PBE run on Zn5Sb (R32, no. 155) finished: cell volume V (hexagonal axes, Z = 3) = 357.7 Å³
vdW-DF-cx run on CuI (Pm, no. 6) finished: unit cell volume = 315.6 Å³, number of atoms in the cell = 12, volume per atom = 26.30 Å³
r2SCAN run on LiBeH3 (Pnma) finished: cell volume V (Z = 4) = 123.4 Å³
MS-B86bl run on Zn2InAl2 (I4/mmm, no. 139) finished: unit-cell volume = 185.1 Å³, number of atoms in the cell = 10, volume per atom = 18.51 Å³
HISS run on NbMo2Mn6Si3 (C2/m) finished: unit-cell volume = 282.2 Å³, number of formula units Z = 2
PET-OMat-S (machine-learned potential) run on Ti3Mo2Co (P4/mmm, no. 123) finished: cell volume V = 89.62 Å³, number of atoms in the cell = 6, volume per atom = 14.94 Å³
r2SCAN run on Sr3Si5 (Fdd2) finished: conventional cell volume = 1639 Å³, number of atoms in the cell = 64
PBE run on ordered Al0.75Ga0.25N (P6_3mc, no. 186) finished: cell volume (16 atoms) = 174.6 Å³
optPBE-vdW run on Ta3NbS8 (R3m, no. 160) finished: volume of the conventional unit cell (hexagonal axes) = 733.1 Å³, number of formula units Z = 3
r2SCAN run on Zr2N (I4_1/amd, no. 141) finished: cell volume V (Z = 4) = 197.0 Å³
PBE run on ordered Hg0.5Zn0.5Te (P-4m2, no. 115) finished: volume of the unit cell = 132.1 Å³, number of atoms in the cell = 4, volume per atom = 33.02 Å³
r2SCAN run on Ti3VO5 (Cm, no. 8) finished: unit cell volume = 181.8 Å³, number of atoms in the cell = 18
BEEF-vdW run on Cu2SiS3 (Imm2) finished: cell volume (12 atoms) = 218.8 Å³
r2SCAN run on WCu4 (R-3m, no. 166) finished: volume of the conventional unit cell (hexagonal axes, Z = 3) = 190.6 Å³, volume per atom = 12.71 Å³
r2SCAN run on MgZnSi2Sb3P (P1, no. 1) finished: volume of the unit cell = 210.4 Å³, number of atoms in the cell = 8
HSE06 run on Cs3F2Cl (P-3m1, no. 164) finished: unit cell volume (Z = 1) = 194.2 Å³
MACE-MPA-0 (machine-learned potential) run on GeZr2SnO8 (Amm2, no. 38) finished: unit cell volume = 277.1 Å³, number of atoms in the cell = 24
HSE06+D3(BJ) run on Bi2P2Te4I3Br (Cm, no. 8) finished: unit cell volume = 758.6 Å³, number of formula units Z = 2
r2SCAN run on Cu3MoO6 (Pa-3, no. 205) finished: conventional cell volume = 928.8 Å³, number of atoms in the cell = 80
r2SCAN-L run on Nb2WAu2 (I4/mmm, no. 139) finished: unit cell volume (10 atoms) = 174.2 Å³
PET-MAD-S 1.6 (machine-learned potential) run on MgAg3Zn3 (P6_3/m, no. 176) finished: cell volume V = 223.4 Å³, number of atoms in the cell = 14
HSE06 run on TiW5 (C2/m, no. 12) finished: cell volume = 188.9 Å³, number of formula units Z = 2
SevenNet-0 (machine-learned potential) run on ordered Hf0.5Ti0.5O2 (P-3m1, no. 164) finished: cell volume V = 657.6 Å³, number of atoms in the cell = 24
PBE run on LiIr3 (Imm2, no. 44) finished: conventional cell volume = 111.0 Å³, number of atoms in the cell = 8
r2SCAN+U run on Ba2TiReO6 (Pmma, no. 51) finished: unit cell volume (20 atoms) = 259.4 Å³
PET-MAD-S 1.6 (machine-learned potential) run on AgIn (P-6m2, no. 187) finished: unit cell volume = 41.29 Å³, number of atoms in the cell = 2
r2SCAN+D3(BJ)-ATM run on Cs2CdS2 (Ibam, no. 72) finished: unit cell volume = 692.3 Å³, number of formula units Z = 4
r2SCAN run on MgBi2O4 (C2/m, no. 12) finished: volume of the unit cell (14 atoms) = 210.3 Å³
r2SCAN run on TiOsP (Ima2, no. 46) finished: volume of the unit cell (Z = 12) = 495.4 Å³
PET-OMat-S (machine-learned potential) run on SrSnSe2 (Pmc21) finished: volume of the unit cell (Z = 2) = 242.9 Å³
PBE run on NaNbO2S (P4/mmm, no. 123) finished: unit cell volume = 78.59 Å³, number of atoms in the cell = 5, volume per atom = 15.72 Å³
PBEsol run on Ti2CoAl3 (P4mm, no. 99) finished: cell volume (6 atoms) = 86.43 Å³